Computed values

DFT-r2SCAN predicts that Nb5GaGe2 [I4/mcm] has a quadrupole coupling size (Ge) of 35.5 MHz and a highest NQR line (Ge) of 5.87 MHz.

r2SCAN+rVV10 gives BiCsS3Sn [P2_1/m, no. 11] a quadrupole coupling size (Bi) of 35.2 MHz, a highest NQR line (Bi) of 5.38 MHz, a field gradient Vzz (Sn) of -15.5 ×10²¹ V/m² and a field gradient's asymmetry (Sn) of 0.02.

DFT-r2SCAN gives MgZr2Au3 [P4/mmm] a quadrupole coupling size (Zr) of 7.83 MHz and a highest NQR line (Zr) of 2.35 MHz.

DFT-r2SCAN gives MgAg3In [P21/c] a quadrupole coupling size (In) of 109 MHz and a highest NQR line (In) of 16.9 MHz.